Computed values

Cs2SeBr4Cl2 (I4/mmm) / r2SCAN+rVV10 shifted to the HSE06 gap / calculated onset above band gap: 0.38 eV / onset of direct absorption at 10 per μm: 3.00 eV / direct absorption at 589 nm: 0.00 per μm / efficiency of an ideal solar cell 0.5 μm thick by direct absorption: 4.7 %
CsHgBr (Fmmm) / r2SCAN+rVV10 shifted to the HSE06 gap / calculated onset above band gap: 1.24 eV / onset of direct absorption at 10 per μm: 3.00 eV / direct absorption at 589 nm: 0.00 per μm / efficiency of an ideal solar cell 0.5 μm thick by direct absorption: 5.7 %
Tl3Ac2PuSe6 (C2/m) / r2SCAN+rVV10 shifted to the HSE06 gap / calculated onset above band gap: 0.71 eV / onset of direct absorption at 10 per μm: 3.76 eV / direct absorption at 589 nm: 0.00 per μm / efficiency of an ideal solar cell 0.5 μm thick by direct absorption: 6.5 %
CuPuCl6 (C2/m) / r2SCAN+rVV10 shifted to the HSE06 gap / calculated onset above band gap: 0.45 eV / onset of direct absorption at 10 per μm: 3.03 eV / direct absorption at 589 nm: 0.00 per μm / efficiency of an ideal solar cell 0.5 μm thick by direct absorption: 5.7 %
Ag2BeGeSe4 (I-4) / r2SCAN shifted to the HSE06 gap / calculated onset above band gap: 0.14 eV / onset of direct absorption at 10 per μm: 2.53 eV / direct absorption at 589 nm: 3.2 per μm / efficiency of an ideal solar cell 0.5 μm thick by direct absorption: 24.5 %
CdMoF6 (R-3) / r2SCAN+U shifted to the HSE06 gap / calculated onset above band gap: 2.58 eV / onset of direct absorption at 10 per μm: 5.65 eV / direct absorption at 589 nm: 0.00 per μm / efficiency of an ideal solar cell 0.5 μm thick by direct absorption: 1.8 %
BaBiSe2F (P4/nmm) / r2SCAN shifted to the HSE06 gap+SOC / calculated onset above band gap: 0.00 eV / onset of direct absorption at 10 per μm: 1.16 eV / direct absorption at 589 nm: 71 per μm / efficiency of an ideal solar cell 0.5 μm thick by direct absorption: 18.1 %
Zn2OSe (I-42d) / r2SCAN shifted to the HSE06 gap / calculated onset above band gap: 0.09 eV / onset of direct absorption at 10 per μm: 3.23 eV / direct absorption at 589 nm: 1.9 per μm / efficiency of an ideal solar cell 0.5 μm thick by direct absorption: 22.6 %
Tl2TaCl6 (C2/m) / r2SCAN+rVV10 shifted to the HSE06 gap / calculated onset above band gap: 0.17 eV / onset of direct absorption at 10 per μm: 2.58 eV / direct absorption at 589 nm: 1.0 per μm / efficiency of an ideal solar cell 0.5 μm thick by direct absorption: 14.8 %
AgInSnSe4 (Imma) / r2SCAN+rVV10 shifted to the HSE06 gap / calculated onset above band gap: 0.27 eV / onset of direct absorption at 10 per μm: 2.00 eV / direct absorption at 589 nm: 12 per μm / efficiency of an ideal solar cell 0.5 μm thick by direct absorption: 16.5 %
Ca2BiFeO6 (C2/m) / r2SCAN+U shifted to the HSE06 gap / calculated onset above band gap: 0.42 eV / onset of direct absorption at 10 per μm: 3.15 eV / direct absorption at 589 nm: 0.00 per μm / efficiency of an ideal solar cell 0.5 μm thick by direct absorption: 9.5 %
InSeF (C2/m) / r2SCAN+rVV10 shifted to the HSE06 gap / calculated onset above band gap: 0.50 eV / onset of direct absorption at 10 per μm: 3.52 eV / direct absorption at 589 nm: 0.00 per μm / efficiency of an ideal solar cell 0.5 μm thick by direct absorption: 11.5 %
Rb5KBi2 (P-6m2) / r2SCAN+rVV10 shifted to the HSE06 gap / calculated onset above band gap: 0.28 eV / onset of direct absorption at 10 per μm: 1.63 eV / direct absorption at 589 nm: 30 per μm / efficiency of an ideal solar cell 0.5 μm thick by direct absorption: 4.7 %
FrNiCoF6 (Imma) / r2SCAN+U shifted to the HSE06 gap / calculated onset above band gap: 0.21 eV / onset of direct absorption at 10 per μm: 3.48 eV / direct absorption at 589 nm: 0.00 per μm / efficiency of an ideal solar cell 0.5 μm thick by direct absorption: 11.1 %
Cu2NiO4 (I4_1/a) / r2SCAN+U shifted to the HSE06 gap / calculated onset above band gap: 0.31 eV / onset of direct absorption at 10 per μm: 2.04 eV / direct absorption at 589 nm: 33 per μm / efficiency of an ideal solar cell 0.5 μm thick by direct absorption: 18.1 %
SrAgF6 (P-1) / r2SCAN shifted to the HSE06 gap / calculated onset above band gap: 0.14 eV / onset of direct absorption at 10 per μm: 2.50 eV / direct absorption at 589 nm: 0.00 per μm / efficiency of an ideal solar cell 0.5 μm thick by direct absorption: 15.3 %